crystal; space group; theory; result
monoclinic Br8Na2OsTl; P2/m; r2SCAN+rVV10; "electron effective mass along the b axis 0.50 m_e; effective electron mass m*_e (∥ [10−1]) 0.57 m_e; effective electron mass at 9° to the [101] direction 31 m_e"
triclinic CaCl8Co2Tl; P-1; r2SCAN+U+rVV10; "electron effective mass at 7° from the b axis 7.0 m_e; electron effective mass at 8° from the normal to the ab plane 20 m_e; effective mass of conduction electrons along a direction inclined 18° to the reciprocal lattice vector a* 39 m_e"
monoclinic C12H9MnO3S; P21/m; r2SCAN+rVV10; "electron effective mass along the b axis 1.3 m_e; electron effective mass along a direction 20° from [100] 4.4 m_e; effective electron mass at 8° to the [101] direction 6.9 m_e"
monoclinic Cs3Ho2LaSe6; C2/m; r2SCAN+rVV10; "electron effective mass along the b axis 0.47 m_e; electron effective mass along a direction 5° from [100] 0.48 m_e; electron effective mass at 5° from the normal to the ab plane 0.58 m_e"
K2PaSb2Se6; C2/m; r2SCAN+rVV10; "electron effective mass along the a axis 0.74 m_e; electron effective mass along the b axis 0.84 m_e; electron effective mass perpendicular to the ab plane 12 m_e"
triclinic C34H30O8; P-1; r2SCAN+rVV10; "electron effective mass along a direction 18° from [100] 0.33 m_e; electron m* at 6° relative to the c axis 5.8 m_e"
triclinic C16H36Ag2N8O8; P-1; r2SCAN+rVV10; "electron effective mass along a direction 20° from [100] 1.1 m_e; electron effective mass at 17° from the normal to the ab plane 1.4 m_e; electron effective mass at 20° from the b axis 1.7 m_e"
triclinic C24H36N2NiO8; P1; r2SCAN+rVV10; electron effective mass along the a axis 27 m_e